First-principles data

Within DFT-r2SCAN, HfNbOsB (Amm2) is found to have a magnetization M of 0.00 μ_B/atom.
O₃Rh₂(II) was studied in DFT-r2SCAN, where its isotropic average of the lattice thermal conductivity tensor at 300 K without isotopic disorder (phonon Boltzmann equation, r2SCAN meta-GGA) equals 48.73 W/mK and its relative weight of four-phonon processes in the scattering of heat-conducting phonons at 300 K (r2SCAN Boltzmann transport) equals 2 %.
matlockite-type BaIF (P4/nmm) was studied in PBE0, where its calculated smallest direct band-gap energy Eg,dir equals 5.74 eV, its calculated band-gap energy (incl. SOC) equals 5.37 eV, its mass per unit volume equals 5.30 g/cm^3 and its E_hull (compound itself excluded from the hull) equals -42 meV/atom. In the lab, BaIF (P4/nmm) shows a density of 5.45 g/cm³ (Eu-doped).
MnZrF6 (P42/m) was studied in r²SCAN+U, where its mass per unit volume equals 4.57 g/cm^3 and its E_hull (compound itself excluded from the hull) equals 9 meV/atom. When MnZrF6 (phase not stated) is measured, the density is 3.2 g/cm³ (directly measured density).
HfSeTe (P3m1) was studied in r²SCAN+D4, where its magnetization M equals 0.00 μ_B/atom.
Rb2NaNO4 (P21/m) was studied in DFT-r2SCAN, where its mass per unit volume equals 3.80 g/cm^3 and its cohesive energy (E_coh) equals 3.47 eV atom⁻¹.
NbW2 (Fmmm) was studied in PW91 (remark: doubtful: it includes the strain energy of another functional's geometry), where its formation energy equals -0.04 eV atom⁻¹.
Within DFT-r2SCAN, 2H-Ag is found to have a ρ0λ within the basal plane of 8.249 10⁻¹⁶ Ω m² and a ρλ along the c-axis of 8.890 10⁻¹⁶ Ω m².
Within DFT-PBEsol, ScAlN2 (P4/mmm) (-1.5% uniaxial strain along [110]) is found to have a Hill-averaged Poisson ratio of 0.191, a longitudinal wave velocity of the polycrystalline aggregate of 10.63 km s⁻¹, a transverse acoustic velocity vT in polycrystalline form of 6.573 km s⁻¹ and a θD from elastic constants of 1007 K.
AuF₅Ni (P4/mmm) was studied in r²SCAN+U, where its E_AFM − EFM at the same geometry equals -22.8 meV per magnetic atom, its change in E_AFM − EFM per 1% volume expansion equals 0.97 meV per magnetic atom, its volume change on going from antiparallel to parallel spin order equals 0.20 %, its ferromagnetic moment size normalised to that in the antiparallel configuration equals 1.04, its −Δ(EFM − E_AFM)/(EFM − E_AFM) for a 1% volume increase equals 4.3 % and its stabilisation energy of antiparallel over parallel spin order on the same fixed structure equals 23 meV per magnetic atom.
Within derived from HSE06 and from r²SCAN's bands fitted to HSE06's (with spin-orbit coupling), ClSTl₃ (C2/m) is found to have a calculated band-gap energy (incl. SOC) of 0.62 eV.
C₈Si₇Ta (R3m) (+2.4% [0001] uniaxial strain) was studied in PET-MAD-S 1.6 (machine-learned potential), where its energy relative to the unstrained structure equals 8.680 meV/atom and its applied uniaxial stress (σ > 0 for tension) equals 10.72 GPa.
PbLa2TiO6 (R32) (at 6 GPa) was studied in DFT-PBE, where its directional harmonic mean hole mass ⟨1/mh*⟩⁻¹ equals 2.148 mₑ.
Within DFT (LDA), the Va_Al⁰ defect (next to 3 Ru) in Al₆NiRu (P6̄m2) (32-atom supercell, referenced to the pure elements) is found to have a formation energy of 1.41 eV.
CoCuDyO₆Sm (R3) was studied in a learned potential, Reuss's bound at 300 K, on a structure that the potential relaxed and DFT didn't, where its Reuss bulk modulus at 300 K from a machine-learning interatomic potential equals 154.7 GPa.
Li2Ir (P6/mmm) was studied in DFT-r2SCAN, where its average volume per atom equals 13.2 Å3/atom.
Within r²SCAN+rVV10, Mo2In9S4 (P-3m1) is found to have a maximum plasma frequency over all directions of 7.53 eV and a range of the plasma energy ħω_p over all directions (highest minus lowest) of 6.53 eV.
Within DFT-HSE06, ordered K₁.₅Na₀.₅NiSe₂ (Pmm2) is found to have a calculated VBM–CBM gap of 1.76 eV.
Within r²SCAN+rVV10, ordered BeTe₀.₆Se₀.₄ (I4̄m2) is found to have a mass per unit volume of 4.82 g/cm^3, an E_hull (compound itself excluded from the hull) of 34 meV/atom and a cohesive energy (E_coh) of 3.86 eV atom⁻¹.
ordered Sn₂.₅Ge₀.₅As₂ (P3m1) was studied in DFT-r2SCAN, where its mass per unit volume equals 5.35 g/cm^3, its E_hull (compound itself excluded from the hull) equals 39 meV/atom, its cohesive energy (E_coh) equals 3.19 eV atom⁻¹ and its D(EF) equals 0.013 per eV per atom.
Within DFT-r2SCAN, Cs₂O₁₃Se₃Y₂ (C2/c) is found to have an average volume per atom of 18.3 Å3/atom.
CaNi₂Si₂ (I4/mmm) was studied in WC, where its average DOS within approximately ±0.2 eV of the Fermi level equals 0.580 states/eV per atom.
Within DFT-r2SCAN, NbWAlC (P63mc) is found to have an average DOS within approximately ±0.4 eV of the Fermi level of 0.417 states/eV per atom.
Within PBE+D3, AsB₂Sb (R3m) (-1.5% [0001] uniaxial strain) is found to have an electron band mass of 0.31 mₑ.